Calculated properties

formula & functional & result \\
\hline
F-43m TiPtSn(110) on F-43m BN(110) & r²SCAN+rVV10 & work of separation 1.59 J/m²; shortest distance across 2.01 Å; interface dipole -0.96 eV \\
bcc W (110)/CsCl-type PrCd (110) stack & r²SCAN+rVV10 & work of separation 3.00 J/m²; shortest distance across 2.84 Å; contact potential 1.47 eV \\
tetragonal CuGaSe$_2$ (101)/tetragonal ZnGeAs$_2$ (101) stack, coincidence cell 2 & r²SCAN+rVV10 & work of separation 0.79 J/m²; shortest distance across 2.40 Å; interface dipole -0.12 eV \\
P42/nmc ZrO2(001) on R-3m BaNiF6(10-10) & r²SCAN+rVV10 & work of separation 0.60 J/m²; shortest distance across 2.17 Å; interface dipole 0.25 eV \\